First-principles data

Q: What does DFT (r2SCAN) give for the (011) surface of Zr5Pd9P7 [Amm2] (ending in Zr over PdP (out of ZrPdP) and P)?
A: The work function is 3.6 eV.

Task: estimate the DFT (r2SCAN) result for CaTi₂O₅ [Cmcm] (remark: elastically unstable).
Answer: elastic constant (C44) 43.3 GPa, elastic constant (C55) 71.3 GPa and elastic constant (C66) -16.5 GPa

Task: estimate the r2SCAN with HSE06 band edges result for an arsenic atom occupying a phosphorus lattice site in RuP₃ [P-1] (Wyckoff 2i, x = 0.33, y = 0.08, z = 0.32, growth conditions giving the defect its lowest formation energy).
Answer: formation energy with Fermi level in mid gap 0.05 eV

Q: What does DFT (r2SCAN) give for LaZrGe3 [P63/mmc]?
A: The mean Bader basin volume (La) is 22.7 Å³, the mean Bader basin volume (Zr) is 15.6 Å³ and the mean Bader basin volume (Ge) is 24.4 Å³.

Task: estimate the DFT (r2SCAN) result for NASICON-type RbSn₂(PO₄)₃.
Answer: bulk over shear modulus 1.13, longitudinal sound speed 5.65 km/s, transverse sound speed 3.60 km/s, mean sound speed 3.96 km/s, Debye temperature 496 K and minimum lattice thermal conductivity 1.3 W/(m K)

Q: What does DFT (r2SCAN) give for a neutral nitrogen vacancy (site 5 of 6) in Sc₅Al₃N₈ [P4mm] (relative to the pure elements, supercell of 32 atoms)?
A: The formation energy is 4.3 eV.

Task: estimate the r2SCAN+rVV10 result for C12H16Cl2CuN8 [C2/c].
Answer: electrons per atom (filled shells, H 1s) 0.6, band centre from the valence band top (filled shells, H 1s) -6.85 eV, electrons per atom (filled shells, Cl 3p) 5.7 and band centre from the valence band top (filled shells, Cl 3p) -1.06 eV

Q: What does r2SCAN+SOC give for Rb₂Tl₂ZnF₆ [C2/m]?
A: The valence spin splitting is 0.00 meV, the valence spin splitting coefficient α is 0.00 eV Å, the conduction spin splitting is 0.00 meV and the conduction spin splitting coefficient α is 0.00 eV Å.

Task: estimate the DFT (r2SCAN) result for Sc₂NiAg [P4/mmm].
Answer: field gradient's asymmetry (Ag) 0.00

Task: estimate the DFT (r2SCAN) result for Sn2OF5 [C2/m].
Answer: shear modulus 26 GPa and Young's modulus 68 GPa

Task: estimate the DFT (r2SCAN) result for LiZrTiTaC₂S₂ [R3m].
Answer: net magnetic moment 0.0 μB per atom

Task: estimate the DFT (r2SCAN) result for BaCdOS [P63mc].
Answer: bulk over shear modulus 2.53, longitudinal sound speed 4.06 km/s, transverse sound speed 2.07 km/s, mean sound speed 2.32 km/s, Debye temperature 239 K and minimum lattice thermal conductivity 0.55 W/(m K)

Task: estimate the r2SCAN+SOC result for NiAgAu [P4/nmm].
Answer: spin magnetisation 0.16 T

Task: estimate the mBEEF result for Pb₂CdSSe₂ [Imm2] (remark: doubtful).
Answer: hole mass (harmonic mean over directions) 0.323 m_e

Task: estimate the SCAN result for RuGe₂ [P4/mmm] (remark: doubtful: it includes the strain energy of another functional's geometry).
Answer: formation energy -0.2 eV per atom

Task: estimate the DFT-PBEsol result for Cs₂Ba₂BiSb [P-4m2].
Answer: formation energy -0.6 eV per atom